{"formula": "amorphous Co–B–P (72 at.% Co, 9 at.% B and 19 at.% P)", "xc": "r²SCAN", "remark": "a learned potential made the glass", "mass density ρm [g cm⁻³]": 7.86}
{"formula": "Sr6Si2Bi", "sg": "Immm", "xc": "r²SCAN", "Bader volume averaged over Sr sites [Å³]": 25.8, "Bader volume averaged over Si sites [Å³]": 41.6, "Bader volume averaged over Bi sites [Å³]": 68.2}
{"formula": "Lu2Si2O7", "sg": "P21/c", "xc": "r²SCAN", "Fröhlich polaron constant α of conduction electrons": 2.11, "electron-polaron binding energy Eb [meV]": 148, "electron effective mass including polaronic renormalisation [m_0]": 0.71, "average energy of the polar longitudinal-optic modes [meV]": 68}
{"formula": "rhombohedral Ni3C(01-12)/cubic SrS(100)", "xc": "r2SCAN+rVV10", "remark": "this method failed a lab check: work of separation", "work per unit area to separate the interface into two free surfaces [J m-2]": 1.53}
{"formula": "Rb2CeCl6", "sg": "P-3m1", "xc": "r2SCAN+rVV10", "Ce–Cl nearest-neighbor distance [angstrom]": 2.62, "Rb–Cl nearest-neighbor distance [angstrom]": 3.51}
{"formula": "BaMg2Bi2", "sg": "P-3m1", "xc": "r²SCAN", "crystallographic density Dx [g cm⁻³]": 5.85, "decomposition energy (negative if stable) [meV atom⁻¹]": -100, "energy of cohesion [eV atom⁻¹]": 2.80, "expt.": "density = 5.95 g/cm³ (Al2CaSi2 type, X-ray density)"}
{"formula": "Na3PtIn3O8", "sg": "R-3m", "xc": "r2SCAN shifted to the HSE06 gap", "refractive index in the long-wavelength limit": 1.96, "ion-clamped dielectric constant": 3.83, "index of refraction n for 589 nm light": 2.01, "birefringence in the long-wavelength limit": 0.153, "Δn at 589 nm": 0.171, "Abbe coefficient": 26}
{"formula": "La8ZnSi2", "sg": "C2/m", "xc": "r²SCAN", "La 5d contribution to N(EF) in states per eV per La atom": 1.04, "La 4f contribution to N(EF) in states per eV per La atom": 0.12, "Zn 3d contribution to N(EF) in states per eV per Zn atom": 0.016, "Si 3p contribution to N(EF) in states per eV per Si atom": 0.24}
{"formula": "RbDy(SO4)2", "sg": "Pnna", "xc": "r²SCAN", "RMS atomic displacement (Rb, a axis, 298 K) [angstrom]": 0.138, "rms displacement u_rms of Rb along [010] at T = 298 K [angstrom]": 0.121, "u_rms of Rb along c at 298 K [angstrom]": 0.140, "RMS atomic displacement (Dy, a axis, 298 K) [angstrom]": 0.086, "rms displacement u_rms of Dy along [010] at T = 298 K [angstrom]": 0.096, "u_rms of Dy along c at 298 K [angstrom]": 0.074}
{"formula": "ScS0.233As0.767", "sg": "Fm-3m", "case": "disordered solid solution", "xc": "r²SCAN", "mean atomic volume [Å3/atom]": 19.9}
{"formula": "Y2MnZnC", "sg": "P4/mmm", "xc": "r²SCAN", "Drude plasma frequency [eV]": 3.05, "rms electron group velocity at EF [×10⁵ m/s]": 3.43, "ρ0 × λ [×10⁻¹⁶ Ω m²]": 20.8, "lowest free-carrier plasma energy [eV]": 2.74, "plasma frequency along the direction where it is highest [eV]": 3.19, "product of bulk resistivity and mean free path (ρ0λ) along the optimal axis [×10⁻¹⁶ Ω m²]": 19.4}
{"formula": "C7H9BO3", "sg": "P21/c", "xc": "r2SCAN+rVV10", "electron m* (∥ b) [m_0]": 1.3, "electron effective mass along an axis tilted 17 degrees from [101] [m_0]": 11, "[10−1]-direction electron mass [m_0]": 18}
{"formula": "Pb3TaHf2O9", "sg": "P-3m1", "xc": "GGA-PBEsol", "mean atomic volume [Å3/atom]": 13.7}
{"formula": "Ti9O17", "sg": "P-1", "xc": "r2SCAN+U", "d ln M/d ln V": 0.39, "incompressibility K [GPa]": 203}
{"formula": "Hf6PtSn", "sg": "Pm-3", "xc": "r²SCAN", "elastic shear modulus [GPa]": 55.3, "E-modulus [GPa]": 145, "ν": 0.31, "crystallographic density Dx [g cm⁻³]": 14, "incompressibility K [GPa]": 129, "universal elastic anisotropy index": 0.81}
{"formula": "Ba4Pt", "sg": "P2/m", "xc": "r2SCAN+rVV10", "Ba 5d contribution to N(EF) in states per eV per Ba atom": 0.49, "Pt 5d contribution to N(EF) in states per eV per Pt atom": 0.030}
{"formula": "amorphous AlSiYLaOx (Al:Si:Y:La = 51:20:15:14)", "xc": "r2SCAN+rVV10", "remark": "a learned potential made the glass", "optical relative permittivity ε_opt": 3.05, "static dielectric constant": 11.2}
{"formula": "Ba3ZrRu2O9", "sg": "P63/mmc", "xc": "r²SCAN", "Bader volume averaged over Ba sites [Å³]": 21.9, "Bader volume averaged over Zr sites [Å³]": 9.9, "Bader volume averaged over Ru sites [Å³]": 10.3, "Bader volume averaged over O sites [Å³]": 12.5}
{"formula": "TiFeAl2", "sg": "F-43m", "case": "at 300 K", "xc": "r²SCAN", "κph [W m⁻¹ K⁻¹]": 14, "lattice thermal conductivity without isotope scattering [W m⁻¹ K⁻¹]": 14, "κph with boundary scattering for 100 nm grains [W m⁻¹ K⁻¹]": 10, "lattice component of thermal diffusivity [mm²/s]": 5.3, "CV/V [MJ/(m³ K)]": 2.63, "heat-capacity-weighted anharmonic phonon linewidth as a percentage of frequency": 1.3}
{"formula": "Fe3P", "sg": "I-4", "case": "Fe and P on each other's sites, charge: 0", "xc": "r²SCAN", "site-exchange energy for two neighboring atoms [eV]": 2.24}
{"formula": "InAs/AlAs0.25Sb0.75 heterojunction, pseudomorphic on GaSb(001)", "xc": "HSE06 + SOC", "barrier height for electrons going from InAs to AlAs0.25Sb0.75 [eV]": 1.219, "barrier height for holes going from InAs to AlAs0.25Sb0.75 [eV]": -0.101, "calculated band gap of InAs [eV]": 0.263, "calculated band gap of AlAs0.25Sb0.75 [eV]": 1.380}
{"formula": "ordered scheelite-type Bi3FeMo2O12", "xc": "GGA-PBEsol", "formation energy per atom [eV atom⁻¹]": -1.65}
{"formula": "amorphous LaSiO (atomic ratio La:Si:O = 18.2:18.2:63.6)", "case": "substitutional vanadium on the La site, mean over sites", "xc": "HSE", "remark": "this method missed its lab check; a learned potential made the glass; often inside a band", "vertical defect level above Ev, charge state 0 to -1 [eV]": 5.71, "unrelaxed charge transition level, energy below E_CBM, 0 → -1 in the 0 geometry [eV]": 0.12}
{"formula": "PaRh3H", "sg": "Pm-3m", "xc": "r²SCAN", "DOS at the Fermi level [per eV per atom]": 0.70}
{"formula": "Sc3AsP", "sg": "Pmmn", "xc": "r²SCAN", "Drude plasma frequency [eV]": 2.27, "rms electron group velocity at EF [×10⁵ m/s]": 2.73, "ρ0 × λ [×10⁻¹⁶ Ω m²]": 26.8, "lowest free-carrier plasma energy [eV]": 1.81, "plasma frequency along the direction where it is highest [eV]": 2.86, "product of bulk resistivity and mean free path (ρ0λ) along the optimal axis [×10⁻¹⁶ Ω m²]": 16.6}
{"formula": "Ba2SeS", "sg": "R-3m", "case": "S vacancy", "xc": "r2SCAN+rVV10 with HSE06 band edges", "remark": "further charges may be stable", "emission linewidth at room temperature for hole capture by the +1 charge state [eV]": 0.41}
{"formula": "HoHg (100) surface", "sg": "Pm-3m", "case": "top layer half a layer of Hg, then Ho", "xc": "r²SCAN", "perpendicular relaxation of the outermost mercury atoms away from the slab's central plane [angstrom]": -0.13}
{"formula": "AgCd2InS4", "sg": "Cm", "xc": "r2SCAN+rVV10", "pressure derivative of the band gap [meV/GPa]": 31.3, "calculated band gap volume deformation potential [eV]": -1.84, "calculated dE_g^dir/d ln V [eV]": -1.84, "incompressibility K [GPa]": 58.8}
{"formula": "CuCr4RhSe8", "sg": "F-43m", "xc": "r²SCAN", "formation energy per atom [eV atom⁻¹]": -0.65}
{"formula": "CrP2O6", "sg": "C2/c", "xc": "r2SCAN+U", "me*[100] [m_0]": 3.0, "electron m* (∥ b) [m_0]": 3.7}
{"formula": "Sc3SnTe2", "sg": "C2/m", "xc": "r2SCAN+rVV10", "average imaginary part of the interband relative permittivity (800–2500 nm)": 8.8}
{"formula": "P63/mmc InSe(0001) on I-42d CdGeAs2(110)", "xc": "r2SCAN+rVV10", "work per unit area to separate the interface into two free surfaces [J m-2]": 0.213, "closest atomic contact across the interface [angstrom]": 3.42, "interface dipole Δ [eV]": -0.0102}